Computed values

* BaTi3O6 (barium titanium oxide) (#123): PBEsol unit cell volume (10 atoms) 117.4 Å³
* Ga3Al4As7 (gallium aluminum arsenide) (#160): r2SCAN+D3(BJ) unit cell volume (hexagonal axes, Z = 3) 945.6 Å³
* Sr2CuO4 (strontium copper oxide) (#139): r2SCAN+D3(BJ) unit cell volume 179.5 Å³, number of atoms in the cell 14, volume per atom 12.82 Å³
* V11Ge8 (vanadium germanide) (#62): r2SCAN unit cell volume (Z = 4) 1074 Å³
* Mg2ScPd intermetallic (#216): PET-OMat-S (machine-learned potential) unit cell volume 303.7 Å³, number of formula units Z 4
* H3Cu2O3Cl (#166): SevenNet-l3i5 (machine-learned potential) unit cell volume (hexagonal axes) 584.6 Å³, number of atoms in the cell 54
* Zr6MnAu intermetallic (#65): r2SCAN unit cell volume 328.2 Å³, number of formula units Z 2
* MgCu4In intermetallic (#216): r2SCAN unit cell volume (Z = 4) 340.8 Å³
* Ta6RhNi intermetallic (#200): PBEsol unit cell volume (Z = 1) 130.7 Å³
* anatase (titanium(IV) oxide): PBEsol unit cell volume 136.5 Å³, number of atoms in the cell 12, volume per atom 11.38 Å³
* MgAl2Se4 (magnesium aluminum selenide) (#82): PET-OMAD-S (machine-learned potential) unit cell volume 349.1 Å³, number of formula units Z 2, volume per atom 24.93 Å³
* Nb5Se3S (#8): optPBE-vdW unit cell volume 338.3 Å³, number of formula units Z 2
* alpha-VIr: SG4 unit cell volume (Z = 4) 107.1 Å³
* CdSnHg2Se4 (cadmium tin mercury selenide) (#47): PBEsol unit cell volume 187.8 Å³, number of formula units Z 1, volume per atom 23.48 Å³
* Zr4TiO5 (zirconium titanium oxide) (#12): r2SCAN unit cell volume 262.3 Å³, number of atoms in the cell 20, volume per atom 13.12 Å³
* MnCo2Al3 intermetallic (#123): PBEsol unit cell volume 69.90 Å³, number of formula units Z 1